Computed values

When triclinic C₈H₅IN₂O₆ (space group P1̄) is calculated with r2SCAN+D3(BJ), the unit cell volume (44 atoms) is 515.7 Å³.
We ran r²SCAN on tetragonal Fe₂Co₃ (space group I4/mmm) and found that its unit cell volume (10 atoms) is 113.0 Å³.
When cubic WN₂ (space group Fd3̄m) is calculated with MS1, the unit cell volume (24 atoms) is 621.3 Å³.
We ran optPBE-vdW on hexagonal In₂TeSe (space group P6̄m2) and found that its unit cell volume is 276.9 Å³ and its number of formula units Z is 2.
When tetragonal FeCo₄Zn₂Sn (space group P4/mmm) is calculated with LDA, the unit cell volume is 92.48 Å³ and the number of atoms in the cell is 8.
We ran PBEsol on CaMnS2 (space group R3m) (remark: not the ground state) and found that its unit cell volume (hexagonal axes) is 301.8 Å³, its number of formula units Z is 3 and its volume per atom is 25.15 Å³.
When orthorhombic La₃LuS₄F₄ (space group Imm2) is calculated with r2SCAN-L, the unit cell volume (Z = 2) is 444.8 Å³.
When L10 MnRh (space group P4/mmm) is calculated with r²SCAN, the unit cell volume (2 atoms) is 27.98 Å³.